{"compound": "Ag₂Au₂Ga", "space_group": "Cmcm", "method": "r2SCAN meta-GGA", "mean ε2 over 800–2500 nm (interband only, no Drude term)": 41}
{"compound": "La3Cu28SiO48", "space_group": "P1", "method": "r2SCAN+U", "maximum local moment m_max [μB]": 0.86, "net magnetization [T]": 0.01}
{"compound": "Ba₂Zn₇F₁₈", "space_group": "P1̄", "system": "holes", "method": "HSE06 with spin–orbit coupling", "remark": "The holes are so heavy that they may hop rather than move in bands, which the calculation assumes", "900 K Seebeck coefficient when doped to 1e+18 carriers per cubic centimeter [μV/K]": 843, "900 K Seebeck coefficient when doped to 1e+19 carriers per cubic centimeter [μV/K]": 645, "900 K Seebeck coefficient when doped to 1e+20 carriers per cubic centimeter [μV/K]": 446, "900 K Seebeck coefficient when doped to 1e+21 carriers per cubic centimeter [μV/K]": 248}
{"compound": "Pb₂Hg₂S₃Te", "space_group": "Amm2", "method": "HSE12", "theoretical E_gap [eV]": 1.26}
{"compound": "V₄CoRh₄", "space_group": "I4/mmm", "method": "r2SCAN meta-GGA", "Curie point temperature [K]": 124, "magnetic transition temperature (MFA) [K]": 211, "asymptotic Curie temperature [K]": -80, "spin wave (SW) bandwidth W_SW [meV]": 223}
{"compound": "cobalt orthogermanate (Co₂GeO₄)", "space_group": "R3̄m", "system": "(112̄0) facet, terminated by half a plane of CoO₂, with CoGeO₂ beneath", "method": "r2SCAN+U", "empty surface state depth below E_C [eV]": 0.11, "mean of the two principal surface stresses (tension positive) [N/m]": -0.8}
{"compound": "PaPdGeH", "space_group": "P3m1", "method": "r2SCAN meta-GGA", "hole eff. mass (ab plane) [m_e]": 2.7, "hole effective mass along the c axis [m_e]": 0.48}
{"compound": "Y₃VO₅(OH)₃", "space_group": "P2₁/m", "system": "(1 2 1̄) facet, terminated by H (out of O₃H₂), with OH, O₃H (out of O₃H₂) and VO beneath", "method": "r2SCAN+U", "E_surf [J/m^2]": 0.80}
{"compound": "TiRuRhAl", "space_group": "F4̄3m", "system": "+2.4% biaxial strain in the (110) plane", "method": "DFT (PBEsol)", "cell volume per atom [A^3/atom]": 14.1}
{"compound": "gallium niobate (GaNbO₄)", "space_group": "F4̄3m", "system": "+1.5% uniaxial strain along [110], other dimensions held", "method": "r2SCAN meta-GGA", "static dielectric constant ε_0": 4.2}
{"compound": "Ca₂AlTaO₆", "space_group": "Fm3̄m", "method": "r2SCAN meta-GGA", "lowest optical-branch frequency at the BZ center (negative for an imaginary mode) [1/cm]": -196.6, "⟨ε_∞⟩": 4.024, "n_∞ (orientational average)": 2.006, "extraordinary minus ordinary refractive index": 0.000}
{"compound": "FrKH2", "space_group": "R-3m", "method": "r2SCAN+rVV10", "n-type DOS effective mass [m_e]": 1.1, "effective density of states in the conduction band at room temperature [cm^-3]": 2.9e+19, "energy difference between the first and second conduction bands [eV]": 1.72, "effective mass (holes) [m_e]": 0.76, "m*_DOS,h [m_e]": 0.83, "effective DOS N_v (T = 300 K) [cm^-3]": 1.9e+19}
{"compound": "NiAu₂Sn₄", "space_group": "C2/m", "method": "r2SCAN meta-GGA", "theoretical E_gap [eV]": 0.00}
{"compound": "(H₃O)₂TiF₆", "space_group": "P4₁2₁2", "system": "(1 0 0) facet", "method": "r2SCAN+rVV10", "E_surf [J/m^2]": 0.21}
{"compound": "CsSrTiF₆", "space_group": "Imma", "method": "r2SCAN+U", "n-type DOS effective mass [m_e]": 11, "effective density of states in the conduction band at room temperature [cm^-3]": 9e+20, "energy separation to the next conduction band of the same spin [eV]": 0.12, "energy offset to the CBM of the other spin channel [eV]": 0.61, "effective mass (holes) [m_e]": 39, "m*_DOS,h [m_e]": 14}
{"compound": "Ag₂B₂SeS₃", "space_group": "C2", "system": "S-site F, site 4c at 0.26 0.22 0.35", "method": "HSE06 hybrid DFT", "(+/0) defect level above the top of the valence band [eV]": 1.55, "(+/0) defect level below the bottom of the conduction band [eV]": 1.20, "(0/-) defect level above the top of the valence band [eV]": 2.54, "(0/-) defect level below the bottom of the conduction band [eV]": 0.20}
{"compound": "BaSrPb4O6", "space_group": "Amm2", "system": "on the lattice of BaSrSn4O6", "method": "optB88-vdW", "theoretical E_gap [eV]": 1.19}
{"compound": "Mg₂ZrIr₂", "space_group": "Cmmm", "method": "r2SCAN meta-GGA", "first-neighbor distance r(Mg–Ir) [Å]": 2.74, "first-neighbor distance r(Zr–Ir) [Å]": 2.78}
{"compound": "SrSc₂S₄", "space_group": "Pnma", "system": "Sc-site Mn, site 4c at 0.08 0.25 0.9, in the growth that favours it most", "method": "r2SCAN with HSE06 band edges", "E_f(q = -1, E_F = E_VBM) [eV]": 1.46}
{"compound": "lutetium monotelluride (LuTe)", "space_group": "P6₃/mmc", "method": "r2SCAN+rVV10", "magnetic moment [μ_B/atom]": 0.00}
{"compound": "MgAlSb", "space_group": "Cm", "method": "r2SCAN+rVV10", "crystallographic density D_x [g/cm^3]": 3.79, "E_compound − E_competing phases [meV per atom]": 94, "energy of cohesion [eV atom⁻¹]": 3.02, "DOS at the Fermi level [per eV per atom]": 0.16}
{"compound": "Rb₂CuV₂O₄(PO₄)₂", "space_group": "P2₁/c", "method": "r2SCAN and HSE06", "high-frequency relative permittivity": 2.88, "ionic dielectric constant ε_ion": 5.16, "index of refraction (n)": 1.70, "birefringence": 0.042, "below-gap reflectance": 0.067, "electronic part of the polarisability (α_el) [Å³ per formula unit]": 24.8}
{"compound": "D022 NbGa₃", "method": "HSEsol", "remark": "without LO-TO splitting", "maximum zone-center phonon frequency (no LO-TO splitting) [1/cm]": 258}
{"compound": "LiH₄PCO₃", "space_group": "P2₁/c", "system": "-2.4% uniaxial strain along [010]", "method": "rVV10", "remark": "doubtful", "harmonic mean of the directional hole effective masses [m_e]": 4.601}
{"compound": "TlCdTeBr", "space_group": "P3m1", "method": "r2SCAN+rVV10 shifted to the HSE06 gap", "ordinary-ray index of refraction at a wavelength of 589 nm": 2.90, "index of refraction along c at a wavelength of 589 nm": 2.62}
{"compound": "YFeO₃(110) [Pnma]/SiO₂(101̄0) [P3₂21] stack", "method": "r2SCAN+rVV10", "shortest film–substrate distance [Å]": 1.64}
{"compound": "V₆RhGa", "space_group": "Pm3̄", "method": "r2SCAN meta-GGA", "energy below which phonons contribute half of the electrical resistivity at 77 K [meV]": 22}
{"compound": "Ca₂ZnAs₂", "space_group": "Cmc2₁", "method": "r2SCAN meta-GGA", "avg. on-site spring constant k of Ca [N/m]": 77, "avg. on-site spring constant k of Zn [N/m]": 80, "avg. on-site spring constant k of As [N/m]": 107}
{"compound": "Sc₃AgGa₂", "space_group": "P4/mmm", "method": "r2SCAN meta-GGA", "number of electrons in occupied 3d states per Sc atom": 1.9, "band center ε_3d − E_F of occupied Sc states [eV]": -1.91, "number of electrons in occupied 4d states per Ag atom": 9.7, "band center ε_4d − E_F of occupied Ag states [eV]": -5.32, "number of electrons in occupied 4s states per Ga atom": 1.2, "band center ε_4s − E_F of occupied Ga states [eV]": -6.72}
{"compound": "SrPbIn2I6", "space_group": "R3", "method": "r2SCAN+rVV10", "average Bader volume per Sr atom [Å³]": 20.7, "average Bader volume per Pb atom [Å³]": 27.0, "average Bader volume per In atom [Å³]": 33.8, "average Bader volume per I atom [Å³]": 54.4}
{"compound": "CrFeIr2", "space_group": "P4/mmm", "method": "r2SCAN meta-GGA", "mean net atomic charge of Cr from Bader analysis [e]": 0.98, "mean net atomic charge of Fe from Bader analysis [e]": 0.72, "mean net atomic charge of Ir from Bader analysis [e]": -0.85}
{"compound": "NaGeTaO₅", "space_group": "C2/c", "method": "r2SCAN meta-GGA", "electron polaron coupling constant α": 3.14, "E_b (electron polaron) [meV]": 211, "electron effective mass including polaronic renormalisation [m_e]": 1.5, "hole Fröhlich parameter α_h": 9.00, "effective LO phonon energy ħω_LO [meV]": 64}